Simulation summary

crystal	space group	method	CIELAB lightness L*	a* value	yellowness (b*)	chroma in the CIE L*a*b* colour space
NiPdCuSn	F4̄3m, no. 216	DFT-r2SCAN	76	-4	12	12
TaNbW₂B₄	Pmm2, no. 25	DFT-r2SCAN	77	0.00	5	5
ScNi2IrB	P4/mmm	DFT-r2SCAN	77	0.00	4	4
Sr₂Pd₂Ge	C2/c, no. 15	DFT-r2SCAN	79	-1	8	8
Sr₂Ir₃PdSb₄	P4̄m2, no. 115	DFT-r2SCAN	71	4	6	7
Sr2Rh4Sn3Ge	P-4m2	DFT-r2SCAN	79	0.00	7	7
HfRh₆Ge₃P	P6̄m2, no. 187	DFT-r2SCAN	77	-1	2	2
BaSrSb₂As₂	Pm, no. 6	r2SCAN+rVV10	75	-1	8	8
Sc₄Pt₃Cu	R3̄m, no. 166	DFT-r2SCAN	73	3	30	31
Ca₃Ag₂Au	P4/mmm, no. 123	DFT-r2SCAN	81	3	9	9
HfSnSe4	P2/m	r2SCAN+rVV10	64	1	6	6
Ir2TaAl	P4/mmm	DFT-r2SCAN	74	0.00	-2	2
Sr₃AlSi₃	C2/m, no. 12	DFT-r2SCAN	72	1	-1	1
CaZn2In2	I4/mmm	DFT-r2SCAN	81	4	-3	5
Sc₆GaP₂S₃	C2/m, no. 12	DFT-r2SCAN	67	1	6	6
AgZn₂	Cm, no. 8	DFT-r2SCAN	85	0.00	-5	5